First-principles data

r2SCAN+rVV10 run on triclinic Ag2BiGeO5 [P-1, triclinic] finished: unit cell volume = 278.6 Å³, number of formula units Z = 2
MACE-MPA-0 (machine-learned potential) run on In2O3 [C2/m] finished: unit cell volume (Z = 4) = 274.6 Å³
DFT-r2SCAN run on Co5Ni2Si2Ge2 [P3m1] finished: volume of the unit cell (11 atoms) = 128.4 Å³
DFT-PBEsol run on Sr2Ag3GaSn4 [P-4m2] finished: unit cell volume (10 atoms) = 246.9 Å³, volume per atom = 24.69 Å³
DFT-r2SCAN run on In6NbSbTe4 [C2/m] finished: volume of the unit cell (Z = 2) = 697.6 Å³
DFT-r2SCAN run on orthorhombic CaO2 [Cmcm, orthorhombic] finished: unit cell volume = 167.7 Å³, number of formula units Z = 4
DFT-r2SCAN run on CsTa2Se4 [Pmm2] finished: unit cell volume = 389.6 Å³, number of atoms in the cell = 14
DFT-r2SCAN run on hexagonal Zr3MoN4 [P-6m2, hexagonal] finished: cell volume V = 92.10 Å³, number of atoms in the cell = 8
DFT-r2SCAN run on rhombohedral CuFeO3 [R-3, rhombohedral] finished: volume of the conventional unit cell (hexagonal axes) = 289.5 Å³, number of atoms in the cell = 30
DFT-PBEsol run on Ca2GeSi [Amm2] finished: unit cell volume = 187.9 Å³, number of formula units Z = 2
revM06 run on Al2S2Te [I41md] finished: conventional cell volume (Z = 4) = 503.5 Å³
DFT-r2SCAN run on monoclinic Ge3SiO8 [C2/m, monoclinic] finished: cell volume = 214.6 Å³, number of formula units Z = 2